Simulation summary

With r2SCAN+rVV10 with HSE06 band edges, we obtain for Ba-site K (K_{Ba}) in hexagonal AgBaSb (space group #194) (under the most favorable growth conditions for the defect) (remark: Its formation energy is below zero at every Fermi level, so either the crystal takes up this defect in bulk, or a competing phase that would limit it isn't listed) a formation energy with Fermi level at valence band top (charge 0) of -0.13 eV and a formation energy with Fermi level at valence band top (charge -1) of -0.12 eV.
With r2SCAN with HSE06 band edges, we obtain for Zn-site Li (Li_{Zn}) in tetragonal Zn2GeSiN4 (space group #82) (2c site (0, 0.5, 0.25), in equilibrium with the host's decomposition products) (remark: further charges may be stable) a formation energy with Fermi level at valence band top (charge 0) of 2.15 eV and a formation energy with Fermi level at valence band top (charge -1) of 2.88 eV.
With r2SCAN with HSE06 band edges, we obtain for Sc-site Zr (Zr_{Sc}) in thortveitite (Sc2Si2O7) (under the most favorable growth conditions for the defect) (remark: further charges may be stable) a formation energy with Fermi level at valence band top (charge +1) of -3.85 eV and a formation energy with Fermi level at valence band top (charge 0) of 1.46 eV.
With r2SCAN with HSE06 band edges, we obtain for a Si-on-Ga antisite defect (Si_{Ga}) in paracelsian-type Ga2SrSi2O8 (4e (0.07, 0.69, 0.05), under optimal growth conditions for forming this defect) (remark: further charges may be stable) a formation energy with Fermi level at valence band top (charge +1) of -3.96 eV, a formation energy with Fermi level at valence band top (charge 0) of 1.57 eV and a formation energy with Fermi level at valence band top (charge -1) of 8.45 eV.
With r2SCAN+rVV10 with HSE06 band edges, we obtain for the S vacancy (V_{S}) in β-HgS (space group #216) (under the most favorable growth conditions for the defect) (remark: further charges may be stable) a formation energy with Fermi level at valence band top (charge +2) of -0.18 eV, a formation energy with Fermi level at valence band top (charge +1) of 0.20 eV and a formation energy with Fermi level at valence band top (charge 0) of 0.59 eV.
With r2SCAN+rVV10 with HSE06 band edges, we obtain for K on Au's site in K3Au3Sb2 (space group R-3m) (in the growth that favours it most) a formation energy with Fermi level at valence band top (charge +1) of 1.23 eV and a formation energy with Fermi level at valence band top (charge 0) of 1.39 eV.
With r2SCAN with HSE06 band edges, we obtain for a Cu-on-Zn antisite defect (Cu_{Zn}) in nowackiite (Zn3Cu6As4S12) (under the most favorable growth conditions for the defect) (remark: further charges may be stable) a formation energy with Fermi level at valence band top (charge 0) of 0.22 eV and a formation energy with Fermi level at valence band top (charge -1) of 0.28 eV.
Calculations on a Eu-on-Sc substitution in Sc2GeSe4 (space group Fd-3m) (in the growth that favours it most) with r2SCAN+rVV10 with HSE06 band edges yield a formation energy with Fermi level at valence band top (charge 0) of 0.52 eV and a formation energy with Fermi level at valence band top (charge -1) of 0.71 eV.
Calculations on Ga-site Ni (Ni_{Ga}) in GaN (under the most favorable growth conditions for the defect) with r2SCAN with HSE06 band edges (remark: further charges may be stable) yield a formation energy with Fermi level at valence band top (charge 0) of 3.26 eV, a formation energy with Fermi level at valence band top (charge -1) of 5.38 eV and a formation energy with Fermi level at valence band top (charge -2) of 9.56 eV.
With r2SCAN with HSE06 band edges, we obtain for the P vacancy (V_{P}) in monoclinic AgGeSiP3 (space group #8) (lattice site 2a (0.5 0 0.29), growth environment most favourable for its incorporation) a formation energy with Fermi level at valence band top (charge 0) of 0.48 eV, a formation energy with Fermi level at valence band top (charge -1) of 0.53 eV and a formation energy with Fermi level at valence band top (charge -3) of 1.60 eV.
With r2SCAN with HSE06 band edges, we obtain for Mg on Sr's site in Sr2MgMoO6 (space group I4/m) (in the growth that favours it most) a formation energy with Fermi level at valence band top (charge +2) of 0.58 eV and a formation energy with Fermi level at valence band top (charge 0) of 2.15 eV.
Calculations on O-site Cl (Cl_{O}) in laurionite-type PbOHI (μi fixed by the host's decomposition phases) with r2SCAN with HSE06 band edges yield a formation energy with Fermi level at valence band top (charge +1) of 0.50 eV, a formation energy with Fermi level at valence band top (charge 0) of 3.18 eV and a formation energy with Fermi level at valence band top (charge -1) of 4.75 eV.
Calculations on Sn-site Al (Al_{Sn}) in monoclinic Sn2Cd2AsP3 (space group #5) (under the most favorable growth conditions for the defect) with r2SCAN+rVV10 with HSE06 band edges yield a formation energy with Fermi level at valence band top (charge 0) of 0.87 eV and a formation energy with Fermi level at valence band top (charge -1) of 0.90 eV.
With r2SCAN with HSE06 band edges, we obtain for Fe on Zr's site in PbZrO3 (space group Pbam) (in the growth that favours it most) (remark: further charges may be stable) a formation energy with Fermi level at valence band top (charge -1) of 2.07 eV and a formation energy with Fermi level at valence band top (charge -2) of 4.86 eV.
With r2SCAN with HSE06 band edges, we obtain for O-site Cl (Cl_{O}) in rutile TiO2 (under the most favorable growth conditions for the defect) (remark: further charges may be stable) a formation energy with Fermi level at valence band top (charge 0) of 2.33 eV.
Calculations on Sn on Bi's site in SrBi2Nb2O9 (space group Cmc21) (in the growth that favours it most) with r2SCAN with HSE06 band edges yield a formation energy with Fermi level at valence band top (charge +1) of -0.91 eV, a formation energy with Fermi level at valence band top (charge 0) of 1.77 eV and a formation energy with Fermi level at valence band top (charge -1) of 4.03 eV.
With r2SCAN+rVV10 with HSE06 band edges, we obtain for the Ge vacancy (V_{Ge}) in tetragonal Ga2GeTe (space group #122) (under the most favorable growth conditions for the defect) a formation energy with Fermi level at valence band top (charge +2) of 2.50 eV, a formation energy with Fermi level at valence band top (charge +1) of 2.55 eV, a formation energy with Fermi level at valence band top (charge 0) of 2.21 eV, a formation energy with Fermi level at valence band top (charge -1) of 2.58 eV, a formation energy with Fermi level at valence band top (charge -2) of 3.17 eV and a formation energy with Fermi level at valence band top (charge -3) of 4.41 eV.
Calculations on O-site F (F_{O}) in tetragonal Y2Ba3O6 (space group #139) (Wyckoff site 8g, x = 0, y = 0.5, z = 0.08, growth conditions minimizing the defect's E_form) with r2SCAN with HSE06 band edges (remark: further charges may be stable) yield a formation energy with Fermi level at valence band top (charge +1) of -3.05 eV.
With r2SCAN with HSE06 band edges, we obtain for interstitial Ga in hexagonal InGaO3 (space group P63/mmc) (in the growth that favours it most) (remark: further charges may be stable) a formation energy with Fermi level at valence band top (charge +3) of -4.49 eV, a formation energy with Fermi level at valence band top (charge +2) of -1.66 eV and a formation energy with Fermi level at valence band top (charge +1) of 1.17 eV.
Calculations on the O vacancy (V_{O}) in rhombohedral Si5O25P6 (space group #148) (18f site at (0.06, 0.21, 0.96), most favorable growth conditions for the defect) with r2SCAN with HSE06 band edges (remark: further charges may be stable) yield a formation energy with Fermi level at valence band top (charge +2) of -3.75 eV, a formation energy with Fermi level at valence band top (charge +1) of -0.96 eV, a formation energy with Fermi level at valence band top (charge 0) of 1.67 eV, a formation energy with Fermi level at valence band top (charge -1) of 8.80 eV and a formation energy with Fermi level at valence band top (charge -2) of 16.55 eV.
With r2SCAN with HSE06 band edges, we obtain for the Ta vacancy (V_{Ta}) in M'-type TaLuO4 (under the most favorable growth conditions for the defect) (remark: further charges may be stable) a formation energy with Fermi level at valence band top (charge +3) of 3.25 eV, a formation energy with Fermi level at valence band top (charge 0) of 6.08 eV, a formation energy with Fermi level at valence band top (charge -1) of 8.23 eV, a formation energy with Fermi level at valence band top (charge -2) of 11.13 eV, a formation energy with Fermi level at valence band top (charge -3) of 13.99 eV and a formation energy with Fermi level at valence band top (charge -4) of 16.52 eV.
Calculations on the Al vacancy (V_{Al}) in orthorhombic Al4CaS7 (space group #31) (4b (0.25 0.84 0.73), allowed μi giving the lowest defect E_form) with r2SCAN with HSE06 band edges yield a formation energy with Fermi level at valence band top (charge -3) of 9.21 eV.
With r2SCAN+rVV10 with HSE06 band edges, we obtain for the Ba vacancy (V_{Ba}) in monoclinic Ba3P2Se8 (space group #14) (4e (0.42, 0.52, 0.33), under optimal growth conditions for forming this defect) (remark: further charges may be stable) a formation energy with Fermi level at valence band top (charge +2) of 1.61 eV, a formation energy with Fermi level at valence band top (charge 0) of 2.16 eV, a formation energy with Fermi level at valence band top (charge -1) of 2.59 eV and a formation energy with Fermi level at valence band top (charge -2) of 3.27 eV.
Calculations on P-site S (S_{P}) in orthorhombic SnZnP14 (space group #62) (8d site (0.14, 0.05, 0.12), growth conditions most favorable to the defect) with r2SCAN with HSE06 band edges yield a formation energy with Fermi level at valence band top (charge +1) of 0.03 eV, a formation energy with Fermi level at valence band top (charge 0) of 1.38 eV and a formation energy with Fermi level at valence band top (charge -1) of 2.85 eV.